We ran GGA-PBEsol on hexagonal AuAgK₂S₂ (No. 187) (P6̄m2 ordering, 50% unlike pairs) and found that its energy relative to the P6̄m2 ordering with 0% unlike pairs is 3.731 meV/atom.
We ran r2SCAN meta-GGA on hexagonal Fe₃ZrGe₂ (No. 194) and found that its zirconium electric field gradient (V_zz) is -4.57 ×10²¹ V/m², its asymmetry parameter of the electric field gradient at Zr is 0.00, its abs(C_Q) for Zr is 19.5 MHz, its position of the highest-frequency peak in the zirconium NQR spectrum is 5.84 MHz, its germanium electric field gradient (V_zz) is 3.69 ×10²¹ V/m² and its asymmetry parameter of the electric field gradient at Ge is 0.00.
When YScZnAl (F-43m) is calculated with r2SCAN meta-GGA, the imaginary part of the interband dielectric function at 0.5 eV is 31, the imaginary part of the interband dielectric function at 0.75 eV is 6.4, the imaginary part of the interband dielectric function at 1 eV is 9.6, the imaginary part of the interband dielectric function at 1.25 eV is 23, the imaginary part of the interband dielectric function at 1.5 eV is 33 and the imaginary part of the interband dielectric function at 2 eV is 24.
When orthorhombic NbCu₃Te₂Se₂ (No. 35) is calculated with r2SCAN meta-GGA, the refractive index n_a (E ∥ a) is 2.968, the n (E ∥ b) is 2.836 and the n (E ∥ c) is 2.849.
When hexagonal InAgY (No. 189) is calculated with r2SCAN meta-GGA, the volume-specific absorption cross-section σ_abs/V of a small sphere in H₂O (400–700 nm) is 16 μm²/μm³ and the volume-specific absorption cross-section σ_abs/V of a small sphere in H₂O (700–1350 nm) is 4.8 μm²/μm³.
When La substituting for V in scheelite-type LuVO4 (I41/a) (12.5% La) is calculated with vdW-DF-cx (remark: doubtful: the run may have ended in a false, metastable or unconverged electronic or spin state), the M_tot per cell is 0.000 μ_B and the maximum local spin moment is 0.000 μ_B.
When Ba4Se3S (I4/mmm) is calculated with r²SCAN+rVV10, the magnetic moment per atom is 0.00 Bohr magnetons per atom.
When tetragonal NiRh₈(001) (No. 139) (7.5 Å thick) is calculated with r2SCAN meta-GGA, the surface energy per unit area is 2.63 J/m2.
When tetragonal RuCoSrGe₂ (No. 119) is calculated with MACE-MPA-0 (machine-learned potential), the V/N is 19.0 Å³/atom.
When amorphous arsenic-antimony-sulfur (19 at.% As, 50 at.% Sb and 31 at.% S) is calculated with r²SCAN+rVV10 (remark: a learned potential made the glass; this method failed its lab check; its conductivities tend to be low), the Allen–Feldman thermal conductivity κ_AF at 300 K is 0.174 W/m-K and the coefficient of thermal diffusivity at 300 K is 0.125 mm²/s.
We ran r²SCAN+rVV10 on Na3AuCl6 (P21/c) and found that its V/N is 23.9 Å³/atom.
When Er on La's site in La2MgNiO6 (R-3) (in the growth that favours it most) is calculated with r²SCAN with HSE06 band edges (remark: further charges may be stable), the defect formation energy at the valence band maximum (q = +2) is 0.42 eV and the defect formation energy at the valence band maximum (q = 0) is 0.98 eV.
We ran HSE06 hybrid DFT on triclinic Pd₂FeNa₃O₆ (No. 2) and found that its theoretical direct band gap is 2.26 eV.
When a complex of a substitutional bismuth dopant and hydrogen at an interstitial site (Bi_Si–Hᵢ) in diamond cubic Si (No. 227) is calculated with HSE06 hybrid DFT, the net magnetic moment of the defect with charge 0 is 0 μ_B.
When hexagonal Ga₂Co₃Y (No. 191) is calculated with r2SCAN meta-GGA, the CIE 1976 lightness is 79, the CIE a* is -2, the colour coordinate b* is 3 and the CIELAB chroma is 3.
We ran r2SCAN meta-GGA on cubic Fe₄ZrSc (No. 216) and found that its mean formation energy of a set of vacancies is 3.20 eV.
When As on N's site in Si2ON2 (Cmc21) (in the growth that favours it most) is calculated with r²SCAN with HSE06 band edges (remark: further charges may be stable), the formation energy with the Fermi level at midgap is 3.04 eV.
We ran r2SCAN meta-GGA on hexagonal AlSc₃O (No. 194) and found that its scandium electric field gradient (V_zz) is -1.88 ×10²¹ V/m², its asymmetry parameter of the electric field gradient at Sc is 0.67, its abs(C_Q) for Sc is 9.98 MHz, its position of the highest-frequency peak in the scandium NQR spectrum is 2.04 MHz, its aluminum electric field gradient (V_zz) is 0.34 ×10²¹ V/m² and its asymmetry parameter of the electric field gradient at Al is 0.00.
We ran r²SCAN+rVV10 on triclinic C₂₈H₂₆N₄O₄ (No. 2) and found that its m_e* along a is 2.1 m₀.
We ran r2SCAN meta-GGA on mu-Fe₇Ta₆ (remark: metallic, and in good metals electrons carry most of the heat) and found that its Pugh's ratio B/G is 1.88, its speed of longitudinal sound waves is 4.99 km/s, its transverse wave speed c_T is 2.79 km/s, its mean acoustic wave velocity is 3.10 km/s, its T_D is 381 K and its minimal lattice thermal conductivity (k_min) is 1.0 W/m-K.
When monoclinic Bi₃InMgLa (No. 11) is calculated with r²SCAN+rVV10, the lanthanum electric field gradient (V_zz) is 4.91 ×10²¹ V/m², the asymmetry parameter of the electric field gradient at La is 0.84, the abs(C_Q) for La is 24.5 MHz, the position of the highest-frequency peak in the lanthanum NQR spectrum is 4.85 MHz, the magnesium electric field gradient (V_zz) is -0.68 ×10²¹ V/m² and the asymmetry parameter of the electric field gradient at Mg is 0.15.
When the amorphous Si₀.₆Lu₀.₄O₁.₈–4H-SiC interface is calculated with r²SCAN with hybrid band edges (remark: a learned potential made the glass; this method failed a lab check: barrier for electrons), the conduction band offset (Si₀.₆Lu₀.₄O₁.₈ relative to 4H-SiC) is 1.597 eV.
When a tellurium antisite on the aluminum site (TeAl) in monoclinic Al₂Ag₂TeS₃ (No. 5) is calculated with r²SCAN with HSE06 band edges, the zero-phonon energy for electron capture at a centre of charge +1 is 1.46 eV, the lattice reorganization energy λ (e⁻ capture, initial q = +1) is 0.49 eV, the average phonon energy for electron capture in charge state +1 is 22 meV, the lower bound on the Huang–Rhys factor S for electron capture in charge state +1 is 21.7, the classical barrier for nonradiative electron capture in the +1 charge state is 0.49 eV and the peak emission energy E_em for electron capture at charge +1 (if radiative) is 0.98 eV.
We ran r2SCAN meta-GGA on Ca4PtCu (C2/c) and found that its ħω_p is 2.97 eV, its r.m.s. Fermi speed is 4.32 ×10⁵ m/s, its product of resistivity and mean free path is 25.7 ×10⁻¹⁶ Ω m², its minimum unscreened plasma frequency is 2.50 eV, its maximum Drude plasma frequency is 3.57 eV and its product of bulk resistivity and mean free path (ρ_0λ) along the optimal axis is 18.8 ×10⁻¹⁶ Ω m².